Simulation summary

With HSE06 hybrid DFT, we obtain for free holes in cubic Dy₃InC (space group Pm-3m) a S (300 K, doping 1e+18 cm⁻³) of -30 μV/K, a S (300 K, doping 1e+19 cm⁻³) of -28 μV/K, a S (300 K, doping 1e+20 cm⁻³) of 3 μV/K and a S (300 K, doping 1e+21 cm⁻³) of 50 μV/K.

With r2SCAN + SOC, we obtain for free holes in monoclinic Ti(AsO₄)F (space group C2/c) a S (300 K, doping 1e+18 cm⁻³) of 649 μV/K, a S (300 K, doping 1e+19 cm⁻³) of 451 μV/K, a S (300 K, doping 1e+20 cm⁻³) of 257 μV/K and a S (300 K, doping 1e+21 cm⁻³) of 98 μV/K.

With r2SCAN + SOC, we obtain for n-type conduction in orthorhombic HgZn₃Se₄ (space group Pmn2₁) a S (300 K, doping 1e+18 cm⁻³) of -208 μV/K and a S (300 K, doping 1e+19 cm⁻³) of -69 μV/K.

Calculations on n-type conduction in tetragonal Mg₂CdZn₂S₅ (space group I-4m2) with HSE06 + SOC yield a S (300 K, doping 1e+18 cm⁻³) of -306 μV/K, a S (300 K, doping 1e+19 cm⁻³) of -130 μV/K and a S (300 K, doping 1e+20 cm⁻³) of -34 μV/K.

With HSE06 + SOC, we obtain for n-type conduction in monoclinic Na₂CS₃ (space group C2/c) a S (300 K, doping 1e+18 cm⁻³) of -551 μV/K, a S (300 K, doping 1e+19 cm⁻³) of -354 μV/K, a S (300 K, doping 1e+20 cm⁻³) of -170 μV/K and a S (300 K, doping 1e+21 cm⁻³) of -43 μV/K.

Calculations on holes in Li3TaO4 (space group P2/c) with r2SCAN + SOC yield a S (300 K, doping 1e+18 cm⁻³) of 698 μV/K, a S (300 K, doping 1e+19 cm⁻³) of 500 μV/K, a S (300 K, doping 1e+20 cm⁻³) of 306 μV/K and a S (300 K, doping 1e+21 cm⁻³) of 139 μV/K.

With r2SCAN + SOC, we obtain for free holes in orthorhombic ZnSn₂O₅ (space group Cmcm) a S (300 K, doping 1e+18 cm⁻³) of 701 μV/K, a S (300 K, doping 1e+19 cm⁻³) of 503 μV/K and a S (300 K, doping 1e+20 cm⁻³) of 306 μV/K.

With r2SCAN + SOC, we obtain for free holes in monoclinic BiCuO₂ (space group P2₁/m) (remark: The undoped crystal's own electrons and holes change the coefficient by 10 μV/K or more up to 10¹⁹ per cm³ at 900 K, and the second set's often at heavier doping and lower temperature too. Those values, of which some even have their sign reversed, hang on the gap, and on giving electrons and holes the same relaxation time. r2SCAN usually makes a gap too narrow. HSE06 gives these bands a gap of 1.75 eV) a S (300 K, doping 1e+18 cm⁻³) of 663 μV/K, a S (300 K, doping 1e+19 cm⁻³) of 465 μV/K, a S (300 K, doping 1e+20 cm⁻³) of 273 μV/K and a S (300 K, doping 1e+21 cm⁻³) of 119 μV/K.